DFT results

La2HfPt4Si3 (P-4m2) by r2SCAN -> average net Bader charge per La atom 1.60 e, average net Bader charge per Hf atom 1.59 e, average net Bader charge per Pt atom -1.57 e, average net Bader charge per Si atom 0.49 e